DFT results

Crystal & Space group & Functional & Result \\
\hline
La$_{2}$OBr$_{3}$ & C2/m, #12 & r2SCAN+rVV10 shifted to the HSE06 gap & long-wavelength refractive index 2.34; high-frequency relative permittivity 5.49; index of refraction at 589 nm 2.48; long-wavelength Δn 0.119; birefringence (λ = 589 nm) 1.453; energy at which direct absorption first reaches 1 per micrometre 1.54 eV \\
Tl2UV2S6 & C2/m & DFT-HSE06 & computed band gap E$_{g}$ 0.74 eV \\